Simulation summary

compound & symmetry & case & theory & result \\
\hline
ZnMnGe$_2$O$_6$ & C2/c, #15 & - & r²SCAN+U & electron effective mass for density of states calculations 0.35 m_0; N$_C$ (300 K) 5.2e+18 cm^-3; separation between the lowest conduction band and the next one of the same spin 1.79 eV; m$_h$* 11 m_0; DOS effective mass m*$_{DOS}$ (holes) 10 m_0; valence band effective density of states N$_v$ at 300 K 8e+20 cm^-3 \\
Sc3Ni4Ge4 & Immm & - & r2SCAN & atomic volume 15.2 Å³/atom \\
YMg6Ag4 & P-6m2 & - & r2SCAN & principal EFG component V$_{zz}$ at the Y site -2.81 ×10²¹ V/m²; electric field gradient asymmetry η at the yttrium nucleus 0.00 \\
VTe$_2$ & P6$_3$mc, #186 & under 0.5 GPa & rev-vdW-DF2 & ΔV/V$_0$ -1.582 % \\
LiPbI3 & P21/m & - & r²SCAN shifted to the HSE06 gap with spin–orbit coupling & n (λ = 589 nm, E at 6° to a) 2.43; n(589 nm) nearly ⊥ ab 2.55; refractive index for 589 nm light polarised parallel to the b-axis 2.62 \\
Cs$_2$AgNbS$_4$ & P$\bar{1}$, #2 & Au incorporated on the Ag sublattice ($\mathrm{Au_{Ag}}$), 1 out of 4 & HSE06 & ΔE$_{sub}$ 0.38 eV \\
Ti2MnFePt2Al2 & P-4m2 & - & LDA & enthalpy of formation -0.74 eV/atom \\
Ti$_2$Pt (100) & I4/mmm, #139 & 11.0 Å thick layer & rev-vdW-DF2 & E$_{vac}$ − E$_F$ 3.92 eV \\
CaGa$_2$Al$_2$ & I4/mmm, #139 & - & r2SCAN & energy below which phonons contribute half of the electrical resistivity at 77 K 11 meV \\
NaBaAgSnS$_4$ & I$\bar{4}$, #82 & under 2 GPa & PBEsol & softest optical mode frequency at q = 0 (negative if unstable) 35.90 cm-1; average high-frequency dielectric constant 6.255; isotropically averaged refractive index n(λ → ∞) 2.501; birefringence Δn (n$_e$ − n$_o$) -0.154 \\
Mg3SeS2 & Cc & - & r²SCAN+rVV10 & volumetric mass density 2.54 g/cc; E$_{hull}$ (compound itself excluded from the hull) 48 meV per atom; cohesive energy 3.95 eV/atom \\
Pd$_6$Pt$_5$Cu & Cmmm, #65 & - & r2SCAN & Re ε$_r$ at 633 nm wavelength -21; imaginary permittivity ε″ at 633 nm 20 \\